Calculated properties

Within r2SCAN+D4, BiSb (#51) is found to have a unit cell volume of 134.4 Å³ and a number of atoms in the cell of 4.

Within r²SCAN, Zr3MoN6 (#63) is found to have a unit cell volume of 540.8 Å³, a number of atoms in the cell of 40 and a volume per atom of 13.52 Å³.

NaCuMn3Se4 (P-43m) was studied in r²SCAN, where its unit cell volume equals 218.7 Å³ and its number of formula units Z equals 1.

Within PBE, AgCuSn2 (#164) is found to have a unit cell volume (4 atoms) of 88.48 Å³.

CaSb2S4 (#166) was studied in SevenNet-l3i5+D3(BJ) (machine-learned potential), where its unit cell volume (hexagonal axes) equals 485.7 Å³ and its number of formula units Z equals 3.

Within SOGGA11-X, Cd3HgSTe3 (#156) is found to have a unit cell volume of 266.7 Å³ and a number of atoms in the cell of 8.

Within r²SCAN, Ta4CoGe (#67) is found to have a unit cell volume of 386.4 Å³ and a number of formula units Z of 4.

Within r²SCAN, SrIrSi3 (#107) is found to have a unit cell volume of 182.3 Å³, a number of atoms in the cell of 10 and a volume per atom of 18.23 Å³.

SrZn2P2 (#164) was studied in LAK, where its unit cell volume (5 atoms) equals 105.3 Å³.

Within r²SCAN, K5H(CN2)2 (#130) is found to have a unit cell volume of 901.0 Å³ and a number of atoms in the cell of 48.

Within r²SCAN, Pb3S2Te (#15) is found to have a unit cell volume of 705.5 Å³ and a number of atoms in the cell of 24.

Be3Zn2Se2Te3 (#160) was studied in r²SCAN, where its unit cell volume (hexagonal axes) equals 682.7 Å³ and its number of atoms in the cell equals 30.

Within r²SCAN, NaLi2BO3 (#59) is found to have a unit cell volume of 140.0 Å³ and a number of atoms in the cell of 14.

W4Ag3 (Fmm2) was studied in SevenNet-l3i5 (machine-learned potential), where its unit cell volume equals 470.6 Å³ and its number of formula units Z equals 4.

Within r²SCAN, Mg2Zr2Nb3B12 (#166) is found to have a unit cell volume (hexagonal axes, 57 atoms) of 585.4 Å³.

Fr2CuAgO4 (#38) was studied in PBEsol+U, where its unit cell volume equals 378.0 Å³ and its number of formula units Z equals 2.

B4AlSb3As2 (Imm2) was studied in HSE06, where its unit cell volume equals 357.9 Å³ and its number of atoms in the cell equals 20.

HgZnAl6 (#123) was studied in r²SCAN, where its unit cell volume equals 133.4 Å³, its number of formula units Z equals 1 and its volume per atom equals 16.68 Å³.

Within MACE-MPA-0 (machine-learned potential), HfTi3Pt6Ni6 (#42) is found to have a unit cell volume of 889.8 Å³ and a number of formula units Z of 4.

Tl3Sc2US6 (#12) was studied in r²SCAN, where its unit cell volume equals 594.0 Å³ and its number of formula units Z equals 2.

Within r²SCAN, KTl (R3m) is found to have a unit cell volume (hexagonal axes) of 2954 Å³ and a number of formula units Z of 33.

Bi3O4I (#123) was studied in BEEF-vdW, where its unit cell volume (Z = 1) equals 161.8 Å³ and its volume per atom equals 20.22 Å³.

Within LDA, MgZrIrGa (#216) is found to have a unit cell volume (Z = 4) of 253.3 Å³.

PdSBr (#12) was studied in r2SCAN+rVV10, where its unit cell volume (12 atoms) equals 274.1 Å³.

V3Mo (Cmcm) was studied in r²SCAN, where its unit cell volume equals 220.7 Å³, its number of atoms in the cell equals 16 and its volume per atom equals 13.80 Å³.

Within HSE12, La2Ag3AuSi4 (C222) is found to have a unit cell volume of 392.4 Å³ and a number of formula units Z of 2.

Within PW91, delafossite CuRhO2 (R-3m) is found to have a unit cell volume (hexagonal axes, 12 atoms) of 144.8 Å³.

SrAg2SiSe4 (#23) was studied in r2SCAN+rVV10, where its unit cell volume equals 393.1 Å³, its number of atoms in the cell equals 16 and its volume per atom equals 24.57 Å³.

In3AlAs2Sb2 (Cmm2) was studied in PBEsol, where its unit cell volume equals 477.7 Å³ and its number of atoms in the cell equals 16.

Sc3TiZn4 (P4/mmm) was studied in r²SCAN, where its unit cell volume equals 140.8 Å³ and its number of formula units Z equals 1.

Within r²SCAN, CsNaS (P4/nmm) is found to have a unit cell volume (Z = 2) of 181.7 Å³.

Nb4VCo5 (#123) was studied in PBEsol, where its unit cell volume (10 atoms) equals 131.4 Å³.